Task: estimate the DFT (r2SCAN) result for La<sub>2</sub>Mg<sub>12</sub>Ag<sub>5</sub> [R-3m].
Answer: reflectance dip wavelength 480 nm and R at the reflectance dip 53 %

Task: estimate the DFT (r2SCAN) result for TiTa<sub>2</sub>AlC<sub>2</sub> [P6<sub>3</sub>/mmc].
Answer: reflectance dip wavelength 440 nm and R at the reflectance dip 45 %